| compound | space group | method | cell volume [Å³] | number of formula units Z |
|---|---|---|---|---|
| BiSbTe3 | #10 | PET-MAD-S 1.6+D3(BJ) (machine-learned potential) | 339.7 | 2 |